DFT results

HSE06 predicts that Ba3O8Sr (space group Immm) (remark: doubtful: it includes the strain energy of another functional's geometry) has a BaO2–SrO2 mixing energy (I4/mmm endmembers as reference) of 11.78 meV atom⁻¹.
r²SCAN+rVV10 predicts that As3Ba6P (space group P2_1/c) has an energy spacing of the two uppermost valence bands of 0.00 eV.
r²SCAN+rVV10 gives a MgGeP2 (100)/Mg2GeO4 (111) stack a W_sep of 2.14 J/m², a d_min (film–substrate) of 1.87 Å and an interface dipole potential step ΔV of -0.417 eV.
G₀W₀@r²SCAN (with r²SCAN's spin-orbit coupling added) predicts that As2Se2S (space group C2/m) has a calculated direct QP gap (G₀W₀+SOC) of 1.25 eV and a calculated minimum direct gap minus fundamental gap from G0W0 with spin-orbit coupling of 0.14 eV.
r2SCAN gives Fe8Sn (space group I4/mmm) an abs. cross section per particle volume (small sphere in water, 400–700 nm) of 17 μm²/μm³ and an abs. cross section per particle volume (small sphere in water, 700–1350 nm) of 5.5 μm²/μm³.
PBEsol gives IrRh2Zn (space group Cmmm) a cell volume per atom of 13.6 A^3/atom.
r²SCAN+rVV10 predicts that C11H12F6 (space group P-1) has a cell volume per atom of 8.9 A^3/atom.
r2SCAN gives Fe3Hf2Sn (space group P6_3/mmc) a 5p orbital population per Sn atom (occupied states) of 3.2 and an occupied Sn 5p band centre relative to EF of -3.81 eV.
r2SCAN predicts that InMg2O6Sb (space group R3) has a single-crystal elastic constant C15 of -4.8 GPa.
r2SCAN predicts that In5Mg8Zn (space group I-4) has a spectral width of the hyperbolic regime of 0.00 eV and an average interband ε₂ between 800 and 2500 nm of 85.
r2SCAN gives O6RuY2 (space group Pbca) a cell volume per atom of 12.8 A^3/atom.
BLYP predicts that Eu3Fe5O12 garnet has a c33 of 198 GPa, a c44 of 56.8 GPa and a c66 of 56.8 GPa. In experiments on it, the C44 is 76.2 GPa (garnet).